Simulation summary

DFT (r2SCAN) gives an isolated Rh impurity in B2 RuSi (remark: it replaces Ru) a dissolution energy at saturation of 0.73 eV and a ΔV of 1.3 Å³ per solute atom. DFT (r2SCAN) gives a dilute Si solute in YCu2 (space group Imma) (remark: it replaces Cu) a dissolution energy at saturation of 0.28 eV and a ΔV of 0.2 Å³ per solute atom.